First-principles data

compound  symmetry  theory  remark  result
Rb4ScPu3Se8  R-3m, rhombohedral  r2SCAN+rVV10  -  cell volume V (hexagonal axes) 1468 Å³; number of atoms in the cell 48; volume per atom 30.59 Å³
Ag3LiS2  Ibam, orthorhombic  DFT (PBE)  -  volume of the conventional unit cell (24 atoms) 535.3 Å³; volume per atom 22.30 Å³
Cs2PdNiH6  P-3m1, trigonal  r2SCAN meta-GGA  -  cell volume 167.6 Å³; number of formula units Z 1
tantalum monocarbide  P3m1, trigonal  PET-MAD-S 1.6 (machine-learned potential)  -  unit cell volume (Z = 5) 139.7 Å³
Co2RhNi3Zn6  Immm, orthorhombic  r2SCAN meta-GGA  -  unit cell volume (Z = 2) 283.1 Å³; volume per atom 11.79 Å³
VCoAs  P4/nmm, tetragonal  N12  -  volume of the unit cell (Z = 2) 74.93 Å³
Mg6CoVO8  P4/mmm, tetragonal  r2SCAN+U  -  unit cell volume (Z = 1) 151.5 Å³
Ti5RuAlC3  R3m, rhombohedral  DFT (PBE)  -  unit-cell volume (hexagonal axes) 383.0 Å³; number of formula units Z 3; volume per atom 12.77 Å³
pyrite-type palladium diselenide  -  OFR2  -  volume of the unit cell (12 atoms) 236.5 Å³
orthorhombic cadmium orthostannate  -  SevenNet-0 (machine-learned potential)  -  cell volume V 186.2 Å³; number of formula units Z 2
PaUAs4  P21/m  r2SCAN meta-GGA  -  unit cell volume (12 atoms) 263.8 Å³
LiBa3Ni2N3  Cccm, orthorhombic  r2SCAN meta-GGA  -  unit-cell volume (Z = 4) 700.6 Å³; volume per atom 19.46 Å³
In2BPAs2  I-4m2, tetragonal  PET-OMat-S+D3(BJ) (machine-learned potential)  -  unit cell volume 264.3 Å³; number of formula units Z 2
HfRuCrN3  I4mm, tetragonal  PET-OMat-S (machine-learned potential)  -  cell volume V 124.0 Å³; number of formula units Z 2
LiHfIrPb  F-43m  r2SCAN meta-GGA  -  unit cell volume 276.3 Å³; number of atoms in the cell 16
Mo3Ru2Cu3  P-4m2  r2SCAN+SOC  -  volume of the unit cell 109.4 Å³; number of formula units Z 1
Hg2Zn5S7  I-4m2  DFT (PBEsol)  -  unit-cell volume 582.8 Å³; number of formula units Z 2
Cu4Au5  I4/mmm  r2SCAN meta-GGA  -  unit cell volume 269.6 Å³; number of formula units Z 2; volume per atom 14.98 Å³
Ba2TiSnO6  Fm-3m, cubic  DFT (PBE)  -  cell volume 563.0 Å³; number of formula units Z 4
Ge2Te3  P-31m, trigonal  rVV10  -  unit cell volume (10 atoms) 308.1 Å³
NaCaLaBr6  P3, trigonal  r2SCAN+SOC  -  volume of the conventional unit cell (Z = 1) 254.7 Å³; volume per atom 28.30 Å³
Ir3Si2  P-6m2  r2SCAN meta-GGA  -  unit cell volume (5 atoms) 74.95 Å³; volume per atom 14.99 Å³
C8H6ClNO2  P212121, orthorhombic  r2SCAN+rVV10  -  unit cell volume 712.8 Å³; number of formula units Z 4
Nb2CPb  P63/mmc, hexagonal  PET-OMat-S (machine-learned potential)  -  unit cell volume (8 atoms) 133.6 Å³; volume per atom 16.70 Å³
MoSiC2  R3m  r2SCAN meta-GGA  -  unit-cell volume (hexagonal axes) 124.2 Å³; number of formula units Z 3
CuIn5S4Se4  P-42m  DFT (PBEsol)  -  cell volume (Z = 1) 359.8 Å³; volume per atom 25.70 Å³
NiAu2CuSn2  Immm  DFT (PBEsol)  -  unit cell volume 207.3 Å³; number of atoms in the cell 12
InMnF3  C2/m, monoclinic  DFT (PBEsol)  not the ground state; doubtful: it relaxed to a cell whose proportions differ from the given one's by over 8%  unit cell volume 330.0 Å³; number of formula units Z 4; volume per atom 16.50 Å³
Sc2MgPt4In  P4/mmm, tetragonal  r2SCAN meta-GGA  -  volume of the conventional unit cell 136.8 Å³; number of atoms in the cell 8
CaCoSi2O6  C2/c  r2SCAN+U  -  cell volume (40 atoms) 445.2 Å³
Al2Se3  C2/c  PET-OMat-S (machine-learned potential)  -  volume of the conventional unit cell (20 atoms) 436.0 Å³
NbIr  Pmma, orthorhombic  rVV10  -  unit cell volume (12 atoms) 200.2 Å³